Q: What does r2SCAN + SOC give for hole transport in IrGeP in No. 31 (remark: The undoped crystal's own electrons and holes change the coefficient by 10 μV/K or more up to 10¹⁸ per cm³ at 300 K, up to 10¹⁹ at 600 K and up to 10²⁰ at 900 K, and the second set's often at heavier doping and lower temperature too. Those values hang on the gap, and on giving electrons and holes the same relaxation time. r2SCAN usually makes a gap too narrow. HSE06 gives these bands a gap of 0.45 eV)?
A: The absolute Seebeck coefficient S(T = 900 K) at doping level N = 1e+18 cm⁻³ is 96 μV/K, the absolute Seebeck coefficient S(T = 900 K) at doping level N = 1e+19 cm⁻³ is 121 μV/K, the absolute Seebeck coefficient S(T = 900 K) at doping level N = 1e+20 cm⁻³ is 242 μV/K and the absolute Seebeck coefficient S(T = 900 K) at doping level N = 1e+21 cm⁻³ is 170 μV/K.